## Sr2MnN3 in Cmce, temperature: 600 K
DFT (r2SCAN) results
frequency below which heat is carried in 100 nm grains (50%): 68 cm-1
frequency below which heat is carried in 100 nm grains (90%): 671 cm-1

## Na2SO3 in P-3, temperature: 300 K
DFT (r2SCAN) results
frequency below which heat is carried in 100 nm grains (50%): 65 cm-1
frequency below which heat is carried in 100 nm grains (90%): 182 cm-1